With r²SCAN+U, we obtain for ordered Ba$_{0.75}$Sr$_{0.25}$Y$_2$CuO$_5$ in Pm (remark: without scattering by spins) a r2SCAN+U phonon thermal conductivity in the a direction at room temperature from Boltzmann transport theory of 1.38 W m⁻¹ K⁻¹, a lattice contribution to the thermal conductivity along b at room temperature (Peierls–Boltzmann equation, r2SCAN with a Hubbard U correction) of 2.26 W m⁻¹ K⁻¹, a lattice thermal conductivity along the c axis at room temperature (BTE, r2SCAN+U) of 1.69 W m⁻¹ K⁻¹, a lattice thermal conductivity along the most conductive direction at room temperature (BTE, r2SCAN+U) of 2.26 W m⁻¹ K⁻¹ and an average κ$_L$ at room temperature without isotope scattering (r2SCAN+U, phonon BTE) of 1.78 W m⁻¹ K⁻¹.